Computed values

We ran HSE06 on Al2GaInSb4 in Cm, No. 8 and found that its unit-cell volume is 489.4 Å³ and its number of atoms in the cell is 16. When In<sub>9</sub>AlSb<sub>2</sub>As<sub>8</sub> in P-4 is calculated with r2SCAN+rVV10, the unit cell volume is 573.0 Å³ and the number of formula units Z is 1. We ran r²SCAN on ZrSi<sub>3</sub>C<sub>4</sub> in Amm2 and found that its conventional cell volume (16 atoms) is 189.4 Å³. When SrRuZn in P-6m2 is calculated with AM05, the cell volume (Z = 1) is 66.15 Å³.